Calculated properties

We ran r²SCAN on BaCr3O6 (C2/m) and found that its average volume per atom is 13.7 Å3/atom. We ran r²SCAN+rVV10 on Ni2SbTe2 (P63/mmc) and found that its charge-current spin polarization P_j (majority spin positive) is 0.0 %, its root mean square Fermi velocity is 4.99 10⁵ m/s, its ω_p,min over all directions is 2.67 eV, its product of bulk resistivity and electron mean free path is 19.3 10⁻¹⁶ Ω m², its best-axis resistivity scaling figure of merit ρ_0 × λ is 15.7 10⁻¹⁶ Ω m² and its worst-axis ρλ product is 35.5 10⁻¹⁶ Ω m².